First-principles data

Calculations on Cu2TiAl (Fm-3m) with DFT-r2SCAN yield a magnetic moment of 0.00 μB per formula unit.
Calculations on Heusler-type Mn3Si with DFT-PBEsol (remark: doubtful) yield a magnetic moment of 1.07 μB/formula unit.
Calculations on CICl3 (R3m) with rev-vdW-DF2 yield a M_tot of 0.00 μB per formula unit.
With DFT-HSE06, we obtain for CsHgSF (P-1) a total magnetic moment per formula unit of 0.00 μB.
With r2SCAN+D4, we obtain for H2SO4 (C2/c) a net magnetic moment of 0.00 μB/formula unit.
With DFT-PBEsol, we obtain for La3MgGa3Si2O14 (P321) a net magnetic moment of 0.00 μB/formula unit.
With HSE06+D3, we obtain for ScSbSe3 (Pnma) a M_tot of 0.00 μB per formula unit.
With DFT-r2SCAN, we obtain for La3Ni2Ga3 (Cmcm) a magnetic moment of 0.00 μB per formula unit.
Calculations on CaScSn (P4/nmm) with DFT-r2SCAN yield a magnetic moment of 1.00 μB per formula unit.
With DFT-r2SCAN, we obtain for HfCrSn2 (Pmmm) a total spin moment of 0.00 μB/formula unit.
With DFT-r2SCAN, we obtain for Cu8Ni4Fe3AlS16 (P-4) (remark: the magnetic order is undecided) a magnetic moment of 0.00 μB/formula unit.
With DFT-r2SCAN, we obtain for SrCaO2 (P4/mmm) a net moment of 0.00 μB/formula unit.
Calculations on Tl3BiTeS2 (P2_12_12_1) with r2SCAN+rVV10 yield a total magnetic moment per formula unit of 0.00 μB.
Calculations on TiAg2 (Cmcm) with DFT-HSE06 (remark: not the ground state) yield a magnetic moment of 0.79 μB/formula unit.
With DFT-r2SCAN, we obtain for TaCo2Ni (I-4m2) a total magnetic moment of 2.07 μB/formula unit.
Calculations on Hf2Zr4Pb2SnC4 (P3m1) with DFT-r2SCAN yield a magnetic moment of 0.00 μB/formula unit.
Calculations on GdTaSbO (P4/nmm) with DFT-PBEsol (remark: another spin order may be lower) yield a net moment of 6.93 μB/formula unit.
With r2SCAN+rVV10, we obtain for Sr3TeS2 (Immm) a magnetic moment of 0.00 μB/formula unit.
Calculations on Nb2SeS2 (C2) with r2SCAN+rVV10 yield a M_tot of 0.00 μB per formula unit.
Calculations on Gd5Si3 (P6_3/mcm) with DFT-HSE06 yield a M_tot of 38.0 μB per formula unit.
With DFT-r2SCAN, we obtain for SbSiTe3 (R-3) a net magnetic moment of 0.00 μB/formula unit.
Calculations on CrNbCSi (R3m) with DFT-PBE (remark: another spin order may be lower) yield a magnetic moment of 0.62 μB per formula unit.
Calculations on Fe3Al2Si4 (Cmcm) with DFT-r2SCAN yield a net moment per formula unit of 0.00 μB.
Calculations on Y2NiMnO6 (P-6m2) with DFT (LDA) (remark: another spin order may be lower) yield a total magnetic moment per formula unit of 3.75 μB.